DFT results

InVCl₂F₂ (space group #123) by r2SCAN linear response -> magnon bandwidth by linear response 25 meV, Curie-Weiss temperature by linear response -93 K, magnon speed by linear response 10.2 km/s
Ba2PbO4 (space group P42/ncm) by r²SCAN -> net magnetic moment 0.00 μB per atom